DFT results

DFT (r2SCAN) run on Ag2Rh2TiS6 [C2/m] (remark: elastically unstable) finished: elastic tensor component C11 = 114 GPa, elastic tensor component C12 = 53.3 GPa, elastic tensor component C13 = 42.3 GPa, elastic tensor component C22 = 122 GPa, elastic tensor component C23 = 58.7 GPa, elastic tensor component C33 = 94.4 GPa
DFT (r2SCAN) run on YAg5Zn2 [Immm] finished: elastic tensor component C44 = 18.3 GPa, elastic tensor component C55 = 50.6 GPa, elastic tensor component C66 = 32.9 GPa
DFT (r2SCAN) run on Cu2MnTe2 [F-43m] finished: elastic tensor component C11 = 77.1 GPa, elastic tensor component C12 = 57.2 GPa, elastic tensor component C44 = 37.6 GPa
DFT (r2SCAN) run on Fe7Pt [Im-3m] finished: elastic tensor component C11 = 271 GPa, elastic tensor component C12 = 158 GPa, elastic tensor component C44 = 107 GPa
DFT (r2SCAN) run on La4PdS7 [C2/m] finished: elastic tensor component C11 = 101 GPa, elastic tensor component C12 = 39.1 GPa, elastic tensor component C13 = 40.7 GPa, elastic tensor component C22 = 136 GPa, elastic tensor component C23 = 67.3 GPa, elastic tensor component C33 = 92.7 GPa
r2SCAN+rVV10 run on Sr6IrPd [C2/m] finished: elastic tensor component C44 = 9.1 GPa, elastic tensor component C55 = 16.4 GPa, elastic tensor component C66 = 9.0 GPa, elastic tensor component C15 = -5.1 GPa, elastic tensor component C25 = 1.4 GPa, elastic tensor component C35 = -2.5 GPa
r2SCAN+rVV10 and r2SCAN run on SiNF [Pmn2_1] finished: elastic tensor component C11 = 417 GPa, elastic tensor component C12 = 17.5 GPa, elastic tensor component C13 = 97.7 GPa, elastic tensor component C22 = 49.7 GPa, elastic tensor component C23 = 29.9 GPa, elastic tensor component C33 = 286 GPa
r2SCAN+rVV10 and r2SCAN run on LiTlHPO3 [C2] finished: elastic tensor component C11 = 32.0 GPa, elastic tensor component C12 = 21.8 GPa, elastic tensor component C13 = 22.6 GPa, elastic tensor component C22 = 59.7 GPa, elastic tensor component C23 = 26.2 GPa, elastic tensor component C33 = 59.1 GPa
DFT (r2SCAN) run on Cu2HgIn2S5 [Cm] finished: elastic tensor component C11 = 114 GPa, elastic tensor component C12 = 37.9 GPa, elastic tensor component C13 = 55.6 GPa, elastic tensor component C22 = 111 GPa, elastic tensor component C23 = 57.8 GPa, elastic tensor component C33 = 94.6 GPa
DFT (r2SCAN) run on Zn2P4O12·8H2O [P-1] finished: elastic tensor component C24 = 0.5 GPa, elastic tensor component C25 = 4.9 GPa, elastic tensor component C26 = -6.5 GPa, elastic tensor component C34 = 8.5 GPa, elastic tensor component C35 = 5.4 GPa, elastic tensor component C36 = 1.3 GPa
DFT (r2SCAN) run on TiIrZn [Cmcm] finished: elastic tensor component C44 = 82.4 GPa, elastic tensor component C55 = 106 GPa, elastic tensor component C66 = 72.3 GPa
DFT (r2SCAN) run on vimsite (CaB2O2(OH)4) finished: elastic tensor component C46 = -7.3 GPa
DFT (r2SCAN) run on Sc2Pd4InSn [R-3m] finished: elastic tensor component C11 = 208 GPa, elastic tensor component C12 = 106 GPa, elastic tensor component C13 = 90.9 GPa, elastic tensor component C33 = 223 GPa, elastic tensor component C44 = 35.8 GPa, elastic tensor component C14 = -21.1 GPa
r2SCAN+rVV10 run on C7H8O2S [P-1] finished: elastic tensor component C11 = 30.4 GPa, elastic tensor component C12 = 6.3 GPa, elastic tensor component C13 = 10.2 GPa, elastic tensor component C22 = 19.1 GPa, elastic tensor component C23 = 12.1 GPa, elastic tensor component C33 = 23.4 GPa
r2SCAN+rVV10 run on HgReO4 [P2_1/c] finished: elastic tensor component C46 = -1.3 GPa
r2SCAN+rVV10 run on AgSb2Se4 [C2/m] finished: elastic tensor component C44 = 24.0 GPa, elastic tensor component C55 = 16.6 GPa, elastic tensor component C66 = 9.5 GPa, elastic tensor component C15 = -1.4 GPa, elastic tensor component C25 = -6.3 GPa, elastic tensor component C35 = -11.8 GPa
DFT (r2SCAN) run on MgGaAl [Pnma] finished: elastic tensor component C11 = 119 GPa, elastic tensor component C12 = 34.0 GPa, elastic tensor component C13 = 35.9 GPa, elastic tensor component C22 = 119 GPa, elastic tensor component C23 = 53.5 GPa, elastic tensor component C33 = 124 GPa
DFT (r2SCAN) run on Sc2NiGe2 [C2/m] finished: elastic tensor component C46 = 7.1 GPa
DFT (r2SCAN) run on La4Si7 [C222_1] finished: elastic tensor component C44 = 51.4 GPa, elastic tensor component C55 = 32.2 GPa, elastic tensor component C66 = 44.6 GPa
DFT (r2SCAN) run on LaMg2Rh [Cmcm] finished: elastic tensor component C11 = 70.0 GPa, elastic tensor component C12 = 26.0 GPa, elastic tensor component C13 = 52.0 GPa, elastic tensor component C22 = 102 GPa, elastic tensor component C23 = 37.7 GPa, elastic tensor component C33 = 70.0 GPa
DFT (r2SCAN) run on Sr2Ga2Sn3 [C2/m] finished: elastic tensor component C44 = 29.4 GPa, elastic tensor component C55 = 18.8 GPa, elastic tensor component C66 = 40.1 GPa, elastic tensor component C15 = -12.9 GPa, elastic tensor component C25 = 2.3 GPa, elastic tensor component C35 = 0.7 GPa
DFT (r2SCAN) run on Ti6Ga2C [P4/mmm] finished: elastic tensor component C11 = 242 GPa, elastic tensor component C12 = 87.2 GPa, elastic tensor component C13 = 93.5 GPa, elastic tensor component C33 = 200 GPa, elastic tensor component C44 = 94.8 GPa, elastic tensor component C66 = 86.0 GPa
DFT (r2SCAN) run on La2PtAl6Ge4 [R-3m] finished: elastic tensor component C11 = 157 GPa, elastic tensor component C12 = 47.0 GPa, elastic tensor component C13 = 49.9 GPa, elastic tensor component C33 = 151 GPa, elastic tensor component C44 = 46.4 GPa, elastic tensor component C14 = 12.6 GPa
r2SCAN+U run on La2ZnNiO6 [R-3] finished: elastic tensor component C15 = 21.4 GPa